First-principles data

compound & symmetry & case & method & remark & result & experimental value \\
\hline
Y7IrPd40Sn8 & #139 & - & r2SCAN & - & ΔHf -0.63 eV/atom & - \\
Li2MnCl4 & Imma & - & r²SCAN+U & - & volume 20.6 Å³/atom & - \\
ordered Cs1.5Rb0.5SeO3 & #164 & - & HSE06 & - & calculated band-gap energy 5.54 eV & - \\
Sr2AuP & #11 & at 300 K & r²SCAN+rVV10 & - & cubic anharmonic force as a percentage of the harmonic force at classical thermal displacements 19; 4ph percentage of the scattering rate of heat-carrying modes 8; percentage of lattice thermal conductivity from wave-like tunnelling 5 & - \\
ThBi2 & P4/nmm & - & r²SCAN+rVV10 & - & average QTAIM atomic volume of Th 25.2 Å³; average QTAIM atomic volume of Bi 35.0 Å³ & - \\
Ba2AgGa4Si3 & #115 & - & r2SCAN & - & Vzz at the Ba nucleus -3.30 ×10²¹ V/m²; Ba-site field-gradient asymmetry parameter 0.16; Ba NQCC (absolute value) 18.8 MHz; highest Ba NQR frequency 9.46 MHz; Vzz at the Ag nucleus -6.87 ×10²¹ V/m²; Ag-site field-gradient asymmetry parameter 0.00 & - \\
AuBiAs & #198 & - & PBEsol & without LO-TO splitting & highest optical phonon frequency at Γ 182 1/cm & - \\
Cr5Ir & #123 & - & r2SCAN & may be wrong, to judge by measurements & Curie temperature (Tc) 2700 K; mean-field critical temperature 3980 K; Weiss temperature θW -5360 K; magnon bandwidth 956 meV & - \\
Ta2VRh & #123 & - & r2SCAN & - & calculated fundamental gap including spin–orbit effects 0.00 eV & - \\
CaNiBN & #129 & - & r2SCAN & - & modulus of rigidity (G) 81.1 GPa; tensile modulus 204 GPa; Poisson's ratio (μ) 0.26; calculated density 4.40 g/cm^3; bulk modulus 139 GPa; AU 0.26 & density = 4.309 g/cm³ (tetragonal, from X-ray cell) \\
Ti2MnCo9 & R3m & - & r2SCAN & - & ρλ figure of merit along the worst transport axis 26.4 ×10⁻¹⁶ Ω m²; current spin polarisation P 44 % & - \\
Be2GaAlSbAsTe2 & R3m & interstitial H & the study of a defect (r²SCAN+rVV10, against HSE06's band edges) & - & defect formation energy at mid-gap under the most favorable growth conditions 1.14 eV & - \\
NaCuMnTeSe & #156 & 1 + 1 superlattice & SevenNet-0 (machine-learned potential) & - & volume 23.5 Å³/atom & - \\
NbCuGe & #129 & - & r2SCAN & - & ρλ figure of merit along the worst transport axis 38.0 ×10⁻¹⁶ Ω m² & - \\
ordered In0.5Al0.5P & #115 & at 0.5 GPa & GFN1-xTB (tight binding) & - & softest optical mode frequency at q = 0 (negative if unstable) 52.74 1/cm & - \\
HfZrAg6 & Pmm2 & - & r2SCAN & - & Zr NQCC (absolute value) 15.7 MHz; highest Zr NQR frequency 4.38 MHz & - \\